{"compound": "hexagonal WSeS (tungsten sulfoselenide)", "space_group": "P6̄m2, hexagonal", "method": "r2SCAN+rVV10", "elastic stiffness constant C11 [GPa]": 230, "elastic stiffness constant C12 [GPa]": 50.1, "elastic stiffness constant C13 [GPa]": 10.4, "elastic stiffness constant C33 [GPa]": 48.5, "elastic stiffness constant C44 [GPa]": 16.1}
{"compound": "monoclinic Zn₄Ir₂Sr₃", "space_group": "C2/m, monoclinic", "method": "DFT-r2SCAN", "elastic stiffness constant C11 [GPa]": 74.1, "elastic stiffness constant C12 [GPa]": 36.7, "elastic stiffness constant C13 [GPa]": 29.8, "elastic stiffness constant C22 [GPa]": 81.8, "elastic stiffness constant C23 [GPa]": 51.3, "elastic stiffness constant C33 [GPa]": 73.7}
{"compound": "monoclinic LiScP₂O₇ (lithium scandium pyrophosphate)", "space_group": "P2₁, monoclinic", "method": "DFT-r2SCAN", "elastic stiffness constant C11 [GPa]": 120, "elastic stiffness constant C12 [GPa]": 35.5, "elastic stiffness constant C13 [GPa]": 44.4, "elastic stiffness constant C22 [GPa]": 115, "elastic stiffness constant C23 [GPa]": 47.8, "elastic stiffness constant C33 [GPa]": 113}
{"compound": "orthorhombic CsB₃O₅ (cesium triborate)", "space_group": "P2₁2₁2₁, orthorhombic", "method": "DFT-r2SCAN", "elastic stiffness constant C44 [GPa]": 31.9, "elastic stiffness constant C55 [GPa]": 23.6, "elastic stiffness constant C66 [GPa]": 20.3}
{"compound": "Cu4Au3Zn2", "space_group": "P-1", "method": "DFT-r2SCAN", "elastic stiffness constant C11 [GPa]": 204, "elastic stiffness constant C12 [GPa]": 134, "elastic stiffness constant C13 [GPa]": 103, "elastic stiffness constant C22 [GPa]": 196, "elastic stiffness constant C23 [GPa]": 120, "elastic stiffness constant C33 [GPa]": 213}
{"compound": "RbCuNpS3", "space_group": "Cmcm", "method": "DFT-r2SCAN", "elastic stiffness constant C11 [GPa]": 96.2, "elastic stiffness constant C12 [GPa]": 18.0, "elastic stiffness constant C13 [GPa]": 14.6, "elastic stiffness constant C22 [GPa]": 40.9, "elastic stiffness constant C23 [GPa]": 16.0, "elastic stiffness constant C33 [GPa]": 122}
{"compound": "triclinic SrSbF₇", "space_group": "P1̄, triclinic", "method": "DFT-r2SCAN", "elastic stiffness constant C44 [GPa]": 24.8, "elastic stiffness constant C55 [GPa]": 9.5, "elastic stiffness constant C66 [GPa]": 13.8, "elastic stiffness constant C14 [GPa]": 2.9, "elastic stiffness constant C15 [GPa]": 2.6, "elastic stiffness constant C16 [GPa]": 3.0}
{"compound": "monoclinic V₂CrO₅", "space_group": "Cc, monoclinic", "method": "r2SCAN+U", "elastic stiffness constant C46 [GPa]": -9.3}